Q: What does r2SCAN+D3(BJ) give for trigonal As2B2GaP in P3m1?
A: The unit cell volume is 94.30 Å³, the number of formula units Z is 1 and the volume per atom is 15.72 Å³.

Task: estimate the LDA result for orthorhombic IrO4W in Cmmm.
Answer: unit cell volume (12 atoms) 128.2 Å³

Task: estimate the r²SCAN result for trigonal Hf36P17SbSn18 in P-3m1.
Answer: unit cell volume 1491 Å³, number of formula units Z 1 and volume per atom 20.71 Å³

Task: estimate the optB86b-vdW result for tetragonal Al4Cu3Rh in P4/mmm.
Answer: unit cell volume (Z = 1) 105.9 Å³